{"formula": "monoclinic ZrNbSn₂Te₂Se₆", "sg": "Pm, #6", "xc": "r2SCAN+D3(BJ)", "unit cell volume (12 atoms) [Å³]": 333.8, "volume per atom [Å³]": 27.82}
{"formula": "pyrite-type ruthenium diselenide", "xc": "BEEF-vdW", "unit cell volume [Å³]": 220.4, "number of atoms in the cell": 12}
{"formula": "Sr2Ge3Se8", "sg": "C2/m", "xc": "DFT (PBEsol)", "unit cell volume (26 atoms) [Å³]": 685.1}
{"formula": "TaNbW2O8", "sg": "Cmm2", "xc": "PET-MAD-S 1.6 (machine-learned potential)", "unit cell volume [Å³]": 275.5, "number of formula units Z": 2}
{"formula": "L10 CoPt", "xc": "vdW-DF-C09", "unit cell volume [Å³]": 25.99, "number of atoms in the cell": 2}
{"formula": "monoclinic InAu₂Sb", "sg": "Pm, #6", "xc": "rMS-RPBEl", "unit cell volume (Z = 1) [Å³]": 86.62}
{"formula": "orthorhombic CuH₂OCl", "sg": "Cmcm, #63", "xc": "MACE-MPA-0+D3(BJ) (machine-learned potential)", "unit cell volume [Å³]": 465.3, "number of formula units Z": 8, "volume per atom [Å³]": 11.63}
{"formula": "cubic Ca₂Ni₂₁B₆", "sg": "Fm3̄m, #225", "xc": "DFT (r2SCAN)", "unit cell volume (116 atoms) [Å³]": 1177}
{"formula": "trigonal ScCuZnP₂", "sg": "P3m1, #156", "xc": "DFT (r2SCAN)", "unit cell volume (Z = 1) [Å³]": 81.20}
{"formula": "rhombohedral Ga₃AlN₃As", "sg": "R3m, #160", "xc": "DFT (PBEsol)", "unit cell volume (hexagonal axes, 24 atoms) [Å³]": 326.2}
{"formula": "tetragonal Pd₆Pt₂ZnCd₃", "sg": "I4mm, #107", "xc": "DFT (PBEsol)", "unit cell volume [Å³]": 369.5, "number of formula units Z": 2, "volume per atom [Å³]": 15.40}
{"formula": "orthorhombic CsInVF₅", "sg": "Imma, #74", "xc": "PBE+U", "unit cell volume (32 atoms) [Å³]": 669.8}
{"formula": "monoclinic LuAu₃O₆", "sg": "C2/m, #12", "xc": "DFT (r2SCAN)", "unit cell volume [Å³]": 572.0, "number of formula units Z": 4, "volume per atom [Å³]": 14.30}
{"formula": "orthorhombic ordered PtSn₀.₅Ge₀.₅", "sg": "Pmmn, #59", "xc": "DFT (r2SCAN)", "unit cell volume (8 atoms) [Å³]": 149.3, "volume per atom [Å³]": 18.66}
{"formula": "B11 TiAu", "xc": "DFT (r2SCAN)", "unit cell volume [Å³]": 67.44, "number of atoms in the cell": 4}
{"formula": "monoclinic Hg₂ZnTe₃", "sg": "C2, #5", "xc": "SevenNet-0+D3(BJ) (machine-learned potential)", "remark": "doubtful: it relaxed to a cell whose proportions differ from the given one's by over 8%", "unit cell volume [Å³]": 348.6, "number of atoms in the cell": 12, "volume per atom [Å³]": 29.05}
{"formula": "Li2Zr(PO4)2", "sg": "P-3", "xc": "DFT (r2SCAN)", "unit cell volume (13 atoms) [Å³]": 156.3, "volume per atom [Å³]": 12.02}
{"formula": "tetragonal Mg₂SSe", "sg": "P4̄m2, #115", "xc": "DFT (PBEsol)", "unit cell volume [Å³]": 97.11, "number of formula units Z": 1}
{"formula": "FeTaSe4", "sg": "P2/m", "xc": "r2SCAN+rVV10", "unit cell volume (6 atoms) [Å³]": 133.9}
{"formula": "triclinic La₈O₄SeS₇", "sg": "P1, #1", "xc": "MACE-MPA-0 (machine-learned potential)", "unit cell volume [Å³]": 459.5, "number of formula units Z": 1}
{"formula": "K2CdSiTe2Se2", "sg": "Fmm2", "xc": "hybrid DFT (HSE06)", "unit cell volume (Z = 4) [Å³]": 1002}
{"formula": "monoclinic Al₂Ge₂O₇", "sg": "C2/m, #12", "xc": "SevenNet-0 (machine-learned potential)", "unit cell volume [Å³]": 243.0, "number of atoms in the cell": 22, "volume per atom [Å³]": 11.04}
{"formula": "L12 yttrium trialuminide", "xc": "DFT (PBEsol)", "unit cell volume (Z = 1) [Å³]": 75.32}
{"formula": "tetragonal LaCoSb₂", "sg": "P4/nmm, #129", "xc": "DFT (r2SCAN)", "unit cell volume (Z = 2) [Å³]": 197.8}
{"formula": "Gd2CuO4", "sg": "I4/mmm", "xc": "MACE-MPA-0 (machine-learned potential)", "unit cell volume (14 atoms) [Å³]": 182.2}
{"formula": "tetragonal AgCuZn₄", "sg": "P4/mmm, #123", "xc": "DFT (LDA)", "unit cell volume (6 atoms) [Å³]": 95.20}
{"formula": "orthorhombic Ba₂SnS₄", "sg": "Ama2, #40", "xc": "r2SCAN-L", "unit cell volume [Å³]": 848.2, "number of formula units Z": 4}
{"formula": "rhombohedral Cd₂Mg₃S₄Te", "sg": "R3m, #160", "xc": "PET-OMat-S (machine-learned potential)", "unit cell volume (hexagonal axes) [Å³]": 783.6, "number of formula units Z": 3}
{"formula": "tetragonal SrMgCdN₂", "sg": "I4mm, #107", "xc": "MACE-MPA-0 (machine-learned potential)", "unit cell volume (Z = 2) [Å³]": 176.9}
{"formula": "tetragonal Fe₄CoMn₃", "sg": "P4/mmm, #123", "xc": "DFT (PBEsol)", "remark": "doubtful", "unit cell volume [Å³]": 82.84, "number of formula units Z": 1}
{"formula": "IrNiCu3Al5", "sg": "P4mm", "xc": "MACE-MPA-0 (machine-learned potential)", "unit cell volume (Z = 1) [Å³]": 129.8}
{"formula": "tetragonal ZrPdAl₂", "sg": "P4/mmm, #123", "xc": "DFT (r2SCAN)", "unit cell volume (Z = 1) [Å³]": 66.40}